Simulation summary

| formula | symmetry | theory | result |
|---|---|---|---|
| Li3ScTiV3Co5Ge5 | P1, #1 | r2SCAN+rVV10 | unit cell volume (18 atoms) 227.3 Å³; volume per atom 12.63 Å³ |
| PtCu2Al | F-43m | r²SCAN | unit cell volume (16 atoms) 209.4 Å³ |
| Ag7Si2 | P-3m1, #164 | BEEF-vdW | unit cell volume 160.5 Å³; number of atoms in the cell 9 |
| Al4NbRu5 | P4/m, #83 | GGA-PBEsol | unit cell volume (Z = 1) 136.6 Å³ |
| TaCr2S6 | C2/m | r2SCAN+rVV10 | unit cell volume (Z = 2) 334.1 Å³ |
| LiSrNiF6 | C2/c | r²SCAN | unit cell volume (Z = 4) 468.4 Å³ |
| BaPt3Ga2 | P6/mmm, #191 | GGA-PBEsol | unit cell volume (Z = 1) 112.0 Å³ |
| LaSbN2Cl2 | Pmm2, #25 | PBE+D4 | unit cell volume (6 atoms) 135.0 Å³ |
| BaLuSi4N7 | P63mc | r²SCAN | unit cell volume (26 atoms) 307.1 Å³ |
| AgZn2AlS4 | I-42m, #121 | r2SCAN-L | unit cell volume 327.1 Å³; number of formula units Z 2; volume per atom 20.45 Å³ |
| diamond-cubic germanium | Fd-3m, #227 | GGA-PBE | unit cell volume (8 atoms) 190.6 Å³ |
| Mn5As4 | Cmc21, #36 | r²SCAN | unit cell volume (36 atoms) 623.9 Å³ |
| Sr(VO)2(PO4)2 | Fdd2 | r2SCAN+U | unit cell volume (Z = 8) 1380 Å³ |
| CaScNi2As2 | P-3m1, #164 | PET-OMat-S (machine-learned potential) | unit cell volume (Z = 1) 105.9 Å³ |
| Cu2Si | Immm, #71 | DFT-LDA | unit cell volume (Z = 2) 69.60 Å³; volume per atom 11.60 Å³ |
| B2TeO6 | P-3 | r2SCAN+rVV10 | unit cell volume 94.23 Å³; number of formula units Z 1 |
| Co5NiCu2 | P2/m, #10 | GGA-PBEsol | unit cell volume 84.87 Å³; number of atoms in the cell 8 |
| cubic strontium fluoride | - | vdW-DF-C09 | unit cell volume (Z = 4) 189.3 Å³; volume per atom 15.77 Å³ |
| Si2As3PO14 | P1, #1 | MACE-MPA-0 (machine-learned potential) | unit cell volume (Z = 1) 218.0 Å³ |
| tungsten(VI) oxide | Pm-3m, #221 | GGA-PBEsol | unit cell volume (Z = 1) 55.21 Å³ |
| Zr2I2BrCl | P1, #1 | DFT-LDA | unit cell volume 319.5 Å³; number of formula units Z 2 |
| Mg2MnGaN4 | Pmn21, #31 | r²SCAN | unit cell volume (16 atoms) 186.7 Å³; volume per atom 11.67 Å³ |
| Sc8AsPS4 | Amm2, #38 | MACE-MPA-0 (machine-learned potential) | unit cell volume 532.6 Å³; number of formula units Z 2 |
| ZnBe2O3 | Cc | r²SCAN | unit cell volume (24 atoms) 198.0 Å³; volume per atom 8.250 Å³ |